formula, symmetry, system, theory, remark, magnetic moment [μ_B/atom]
Ti2Ge, P-62m, -, r2SCAN meta-GGA, -, 0.0
Co8Mg3La, R3m, -, r2SCAN meta-GGA, -, 1.0
InFe2Si, P4/mmm, in the unit cell of Fe2AlSi, DFT (PBEsol), -, 0.1
PtFe6Ni7, P4/mmm, at 1.5 GPa, DFT (PBEsol), -, 1.4
cubic Laves phase Ru2La, -, -, DFT (PBEsol), -, 0.0
PaScBr6, C2/m, -, r2SCAN+rVV10, -, 0.0
ScZrFe4, F-43m, -, r2SCAN meta-GGA, -, 1.2
DyAsTe, Pnma, -, vdW-DF-cx, 4f moments left out, 0.0
Pb2MnWO6, P21/c, -, TM, not the ground state, 0.5
VCuO2, P63/mmc, on the lattice of ScCuO2, r2SCAN meta-GGA, -, 0.5
NiCoSiP, Pmc21, -, r2SCAN meta-GGA, -, 0.0
NiBiO3, P21/c, -, r2SCAN meta-GGA, the magnetic order is undecided, 0.2